First-principles data

With r2SCAN, we obtain for tetragonal tantalum nickel phosphide Ta$_{4}$NiP (space group I422) an energy above hull of 9 meV/atom, a cohesive energy of 7.27 eV/atom, a states at Fermi level of 0.50 per eV per atom, an unenhanced Sommerfeld coefficient of 7.14 mJ/(mol K²), a density of 14.62 g/cm³ and a formation energy with spin-orbit coupling of -0.632 eV/atom. Calculations on double perovskite Ca$_{2}$InO$_{6}$Ta with first-order quasi-harmonic phonons in HSE06 (with r2SCAN's k-mesh correction) yield a Reuss bulk modulus at 300 K by HSE06 of 157.3 GPa, a mean linear thermal expansion from 300 to 1000 K by HSE06 of 9.8 10⁻⁶/K, a mean linear thermal expansion at 300 K by HSE06 of 8.5 10⁻⁶/K, a mean Grüneisen parameter at 300 K by HSE06 of 1.55, a heat capacity at constant pressure at 300 K by HSE06 of 202 J/(mol K) and a thermal pressure coefficient at 300 K by HSE06 of 4.09 MPa/K. Calculations on ZnTi2O4 (space group Fd-3m) with PBEsol+DMFT yield an electronic heat capacity coefficient γ of 20.293 mJ/(mol K²). Calculations on tetragonal Mn-In-Al compound MnInAl (space group P4$_{2}$/mmc) with PBEsol+DMFT (remark: not the ground state) yield an electronic heat capacity coefficient γ of 47.64 mJ/(mol K²). With r2SCAN+rVV10, we obtain for 2H-NbSe$_{2}$ a heat capacity at constant pressure at 300 K of 71.4 J/(mol K), a specific heat at 300 K of 0.284 J/(g K) and an electrons part of heat capacity of 0.9 J/(mol K). Experimentally, it has a heat capacity of 73.52 J/(mol K) (298.15 K). Calculations on hexagonal titanium boride TiB$_{2}$ (space group P6/mmm) (fixed CrB$_{2}$ cell) with PBEsol+DMFT yield an electronic heat capacity coefficient γ of 0.873 mJ/(mol K²). When unstrained TiB2 (P6/mmm) is measured, the Sommerfeld coefficient is 1.08 mJ/(mol K²). Calculations on the (010) surface plane of orthorhombic niobium iron phosphide NbFeP (space group Pnma) (7.1 Å thick film) with PBEsol+DMFT yield an electronic heat capacity coefficient γ of 10.002 mJ/(mol K²). Calculations on monoclinic sodium titanium niobium selenide NaTiNbSe$_{4}$ (space group Cm) with r2SCAN yield an energy above hull of 59 meV/atom, a cohesive energy of 4.40 eV/atom, a states at Fermi level of 0.24 per eV per atom, an unenhanced Sommerfeld coefficient of 3.92 mJ/(mol K²) and a density of 4.83 g/cm³. With PBEsol+DMFT, we obtain for tetragonal copper palladium nitride CuPdN$_{2}$ (space group I$\bar{4}$2d) an electronic heat capacity coefficient γ of 5.352 mJ/(mol K²). With r2SCAN, we obtain for rhombohedral Mg-Rh-Sn compound Mg$_{2}$Rh$_{3}$Sn$_{2}$ (space group R3m) an energy above hull of 0.0 meV/atom, a cohesive energy of 4.36 eV/atom, a states at Fermi level of 0.54 per eV per atom, an unenhanced Sommerfeld coefficient of 8.82 mJ/(mol K²), a density of 8.12 g/cm³ and a formation energy with spin-orbit coupling of -0.600 eV/atom. With r2SCAN, we obtain for CsTi2OSe2 (space group P4/mmm) an energy above hull of 0.0 meV/atom, a cohesive energy of 4.95 eV/atom, a states at Fermi level of 0.23 per eV per atom, an unenhanced Sommerfeld coefficient of 3.24 mJ/(mol K²) and a density of 4.96 g/cm³. With r2SCAN, we obtain for BaNi2Al5 (space group Immm) an energy above hull of 30 meV/atom, a cohesive energy of 4.14 eV/atom, a states at Fermi level of 0.31 per eV per atom, an unenhanced Sommerfeld coefficient of 5.76 mJ/(mol K²) and a density of 4.42 g/cm³. Calculations on rhombohedral ordered Mo$_{0.5}$W$_{1.5}$O$_{3}$ (space group R3) with PBEsol+DMFT yield an electronic heat capacity coefficient γ of 0.705 mJ/(mol K²). With r2SCAN+rVV10, we obtain for orthorhombic nickel hafnium telluride NiHfTe (space group Cmcm) an energy above hull of 108 meV/atom, a cohesive energy of 5.33 eV/atom, a states at Fermi level of 0.51 per eV per atom, an unenhanced Sommerfeld coefficient of 3.60 mJ/(mol K²), a density of 9.57 g/cm³ and a formation energy with spin-orbit coupling of -0.631 eV/atom. Calculations on Ni2 Si2 Sm1 (space group I4/mmm) with PBEsol+DMFT yield an electronic heat capacity coefficient γ of 8.990 mJ/(mol K²). Calculations on orthorhombic La-Ni-Zn compound La$_{11}$Ni$_{4}$Zn$_{9}$ (space group Cmmm) with a learned potential, harmonic, on a structure that the potential relaxed and DFT didn't yield a ratio of the lowest phonon gap's upper edge to its lower (1 if there is no gap) by a learned potential of 1, a zero-point energy by a learned potential of 18.1 meV per atom and a vibrational entropy at 298 K by a learned potential of 1102 J/(mol K).